DFT results

LiPaVS4 (Imma)
functional: r²SCAN
Neel temperature: 62 K
mean field temperature: 154 K
Curie Weiss temperature: -81 K
magnon bandwidth: 37 meV
fastest magnon speed: 13 km/s
slowest magnon speed: 4.8 km/s

monoclinic Br10 Rb1 Re3 (C2/m)
functional: r2SCAN+rVV10
formation energy: -0.7 eV per atom

tetragonal Co1 Ir2 Ti3 (P4/mmm)
functional: r²SCAN
nearest neighbours (Ti–Co): 2.59 Å
nearest neighbours (Ti–Ir): 2.66 Å

tetragonal Ga8 Pd4 Sr1 (I4/mmm)
functional: r²SCAN
unscreened plasma energy of free electrons: 4.58 eV
least unscreened plasma energy over polarisations: 3.69 eV
lowest plasmon: 14.14 eV
plasmonic quality −ε1/ε2 at 633 nm: 0.17
sunlight absorbed by an opaque piece: 36 %
daylight through a 10 nm film: 18 %

triclinic Li6 Mn2 O7 (P-1)
functional: r2SCAN+U
energy above hull: 31 meV/atom
density: 3.39 g/cm³

orthorhombic Bi1 In1 Sn3 (Pnma)
functional: r2SCAN+rVV10
nearest neighbours (In–Sn): 3.13 Å
nearest neighbours (In–Bi): 3.15 Å
nearest neighbours (Sn–Sn): 3.16 Å

tetragonal Nb1 Sb1 Ta2 (P4$_2$/mmc)
functional: r²SCAN
wavelength (dip in reflectance): 580 nm
reflectance (dip in reflectance): 53 %

tetragonal Ag1 Ga3 Sc4 (P4/mmm)
functional: r²SCAN
resistivity times mean free path along worst axis: 20.8 ×10⁻¹⁶ Ω m²

tetragonal Ge2 Nb1 Sb2 V1 (P4mm)
functional: r²SCAN
volume: 18 Å³ per atom

La2MgFe2 (Cmmm)
functional: r²SCAN
unscreened plasma energy of free electrons: 3.31 eV
least unscreened plasma energy over polarisations: 2.67 eV
lowest plasmon: 11.20 eV
plasmonic quality −ε1/ε2 at 633 nm: 0.21
sunlight absorbed by an opaque piece: 41 %
daylight through a 10 nm film: 26 %

rhombohedral Cd3 Hg4 Se2 Te5 (R3m)
functional: HSE06
formation energy: -0.4 eV per atom

tetragonal Cu1 Mn1 Ti2 (P4/mmm)
functional: r²SCAN
resistivity times mean free path along worst axis: 9.89 ×10⁻¹⁶ Ω m²

cubic Au1 B1 C4 N4 (P-43m)
functional: MS2
remark: doubtful
mean electron effective mass: 2.40 electron masses

orthorhombic La2 Ni1 Rh1 Si4 (Amm2)
functional: r²SCAN
resistivity times mean free path along worst axis: 32.2 ×10⁻¹⁶ Ω m²
spin polarisation of current: 38 %

SrCaCdF6 (P-31c)
functional: r2SCAN shifted to the HSE06 gap
refractive index at long wavelengths: 1.44
electronic permittivity: 2.07
refractive index at 589 nm: 1.45
birefringence at long wavelengths: 0.022
birefringence at 589 nm: 0.022
Abbe number: 87

monoclinic Mn1 Sb2 Zr1 (C2/m)
functional: r²SCAN
states at the Fermi level: 0.38 per eV per atom

monoclinic I6 Nb1 Sn1 (C2/m)
functional: r2SCAN+rVV10
sizes of spin moments (with spin-orbit coupling, Nb): 0.84 μB

DyNi(SO4)(OH)3 (Pnma)
functional: r2SCAN+U
largest spin moment within a sphere without 4f moments: 1.71 μB
mean spin splitting in the top 1 eV of filled states: 0.008 eV
mean spin splitting in the bottom 1 eV of empty states: 0.005 eV
best other order less best altermagnet: 0.0 meV per magnetic atom

hexagonal La2O3 (P-3m1), N on O's site next to Y on La's site
functional: r²SCAN
remark: the host may rearrange around N_O–Y_La(+4); the host may rearrange around N_O–Y_La(+3)
transition level above valence band (+4/+3): 0.88 eV

monoclinic Ag4 Al1 S8 Y3 (C2/m)
functional: r2SCAN+rVV10
energy above hull: 89 meV/atom
cohesive energy: 4.69 eV/atom
density: 4.95 g/cm³

chalcopyrite CuGaS$_2$ (I-42d), hole transport
functional: r2SCAN+SOC
highest power factor over relaxation time (with a coefficient of at least 100 microvolt per K, 300 K): 14 ×10¹⁰ W/(m K² s)

tetragonal Cr2 Cs1 F11 Sr2 (I4/mmm)
functional: r2SCAN+U
field gradient Vzz (Cs): -9.55 ×10²¹ V/m²
field gradient's asymmetry (Cs): 0.00
quadrupole coupling size (Cs): 0.792 MHz
highest NQR line (Cs): 0.170 MHz
field gradient Vzz (Sr): -0.30 ×10²¹ V/m²
field gradient's asymmetry (Sr): 0.00

Au(111)/GaPO$_4$(01−12) interface
functional: r2SCAN+rVV10 with HSE06 band edges
electron barrier: 2.37 eV

monoclinic Cu1 La1 S1 Te1 (P2$_1$/c)
functional: r2SCAN+SOC
remark: The undoped crystal's own electrons and holes change the coefficient by 10 μV/K or more up to 10¹⁸ per cm³ at 600 K and up to 10¹⁹ at 900 K, and the second set's often at heavier doping and lower temperature too. Those values hang on the gap, and on giving electrons and holes the same relaxation time. r2SCAN usually makes a gap too narrow. HSE06 gives these bands a gap of 0.87 eV
undoped conductivity over relaxation time (300 K): 3.6e-05 ×10¹⁸ per Ω m s
undoped conductivity over relaxation time (600 K): 0.018 ×10¹⁸ per Ω m s
undoped conductivity over relaxation time (900 K): 0.19 ×10¹⁸ per Ω m s

tetragonal As1 Ni4 Sb3 Sr2 (P-4m2)
functional: r²SCAN
mean Bader basin volume (Sr): 18.0 Å³
mean Bader basin volume (Ni): 15.7 Å³
mean Bader basin volume (Sb): 26.0 Å³
mean Bader basin volume (As): 21.8 Å³

orthorhombic Pt1 Rh1 Y2 (Pmc2$_1$)
functional: r²SCAN
permittivity at 633 nm (ε1): -0.29
permittivity at 633 nm (ε2): 19

rhombohedral Bi7 Se11 (R-3m)
functional: r2SCAN+rVV10
formation energy: -0.4 eV per atom

TiGe53 (F-43m)
functional: r2SCANh
calculated band gap: 1.0 eV

Rh3Al (Pm-3m), on the lattice of Rh3Ga
functional: MS0
density of states within about 0.2 eV of the Fermi level: 0.836 states/eV per atom
mean Fermi velocity: 3.614 10⁵ m/s

tetragonal Co1 Pt3 (I4/mmm)
functional: r²SCAN
site moments (Co): 2.23 μB
measured: Co1 Pt3 (Cu3Au type, Pm-3m): ordered moment 1.64 μB (for Co, atomically ordered)

rhombohedral As2 K3 Li3 (R-3m)
functional: r2SCAN+rVV10
calculated least direct gap: 1.59 eV

CoNiAs2 (P-3m1)
functional: r²SCAN
absorption of a small sphere in water (400 to 700 nm): 21 μm²/μm³
absorption of a small sphere in water (700 to 1350 nm): 5.4 μm²/μm³